Computed values

Calculations on cubic zirconia(110) (distorted by relaxation) on a cubic nickel monoaluminide (110) substrate with r2SCAN+rVV10 (remark: this method missed its lab check) yield an electronic permittivity of the film along the normal of 5.11.